First-principles data

We ran DFT (r2SCAN) on As2HfSb2Zr3 (P-6m2) and found that its volume is 22.2 A^3/atom.